{"compound": "hcp Ru", "space_group": "P63/mmc", "method": "optB88-vdW", "cell volume [Å³]": 27.94, "number of atoms in the cell": 2}
{"compound": "CuSbN₂", "space_group": "I4̄2d", "method": "PET-OMAD-S (machine-learned potential)", "unit cell volume [Å³]": 210.2, "number of formula units Z": 4}
{"compound": "Mo₃Co₅", "space_group": "Cmmm", "method": "r2SCAN", "volume of the unit cell (Z = 2) [Å³]": 192.0}
{"compound": "VNiH₃", "space_group": "Cmcm", "method": "r2SCAN", "volume of the unit cell (20 atoms) [Å³]": 135.4, "volume per atom [Å³]": 6.770}
{"compound": "LiN3", "space_group": "C2/m", "method": "revPBE+D3", "volume of the unit cell [Å³]": 87.44, "number of formula units Z": 2}
{"compound": "MnPdGe", "space_group": "P6̄2m", "method": "LDA", "unit cell volume [Å³]": 123.5, "number of formula units Z": 3}
{"compound": "ordered Mg₀.₅Cd₀.₅S", "space_group": "Cm", "method": "PET-OMat-S (machine-learned potential)", "unit cell volume [Å³]": 787.0, "number of atoms in the cell": 32}
{"compound": "Ga4P2AsSb", "space_group": "P3m1", "method": "TPSS", "unit cell volume [Å³]": 186.7, "number of formula units Z": 1, "volume per atom [Å³]": 23.34}
{"compound": "SrCu₂O₂", "space_group": "I4₁/amd", "method": "SevenNet-l3i5 (machine-learned potential)", "unit cell volume [Å³]": 300.9, "number of formula units Z": 4}
{"compound": "MnFePd", "space_group": "I4mm", "method": "PBEsol", "remark": "not the ground state", "unit cell volume [Å³]": 79.93, "number of atoms in the cell": 6}
{"compound": "BaAg₂O₂", "space_group": "P3̄m1", "method": "SevenNet-l3i5 (machine-learned potential)", "cell volume V [Å³]": 92.58, "number of atoms in the cell": 5}
{"compound": "BaSb", "space_group": "C2/m", "method": "vdW-DF-cx", "conventional cell volume (8 atoms) [Å³]": 310.4, "volume per atom [Å³]": 38.80}
{"compound": "CsBe₄Sb₃", "space_group": "P4/mmm", "method": "MACE-MPA-0 (machine-learned potential)", "unit cell volume (Z = 1) [Å³]": 187.2}
{"compound": "LaYW₂N₆", "space_group": "Amm2", "method": "PET-OMAD-S (machine-learned potential)", "unit-cell volume (Z = 2) [Å³]": 285.4}
{"compound": "Cu₄Mg₄AsP₃", "space_group": "P4̄3m", "method": "PBE", "conventional cell volume [Å³]": 204.4, "number of formula units Z": 1}
{"compound": "Mo₂IrRh", "space_group": "I4/mmm", "method": "MACE-MPA-0 (machine-learned potential)", "unit cell volume (8 atoms) [Å³]": 119.1}
{"compound": "InAl₃AsSb₃", "space_group": "R3m", "method": "r2SCAN", "unit cell volume (hexagonal axes) [Å³]": 701.6, "number of formula units Z": 3}
{"compound": "LuGaAl₂O₆", "space_group": "R3m", "method": "r2SCAN+D3(BJ)", "unit cell volume (hexagonal axes, 30 atoms) [Å³]": 312.4, "volume per atom [Å³]": 10.41}
{"compound": "BaAgGa6", "space_group": "P4/mmm", "method": "r2SCAN", "cell volume (8 atoms) [Å³]": 168.5}
{"compound": "VAlB₃", "space_group": "P3̄m1", "method": "r2SCAN", "unit cell volume [Å³]": 95.70, "number of formula units Z": 2}
{"compound": "V₆MoRh", "space_group": "Cmmm", "method": "r2SCAN+SOC", "unit cell volume (16 atoms) [Å³]": 215.4}
{"compound": "Nb₂TiTa₅", "space_group": "Imm2", "method": "MACE-MPA-0 (machine-learned potential)", "volume of the unit cell (16 atoms) [Å³]": 289.8}
{"compound": "Ra₃Hf₈N₁₂", "space_group": "P321", "method": "r2SCAN", "cell volume V (Z = 1) [Å³]": 350.1}
{"compound": "tetragonal triiron boride", "space_group": "I4̄", "method": "r2SCAN", "volume of the unit cell (32 atoms) [Å³]": 316.2}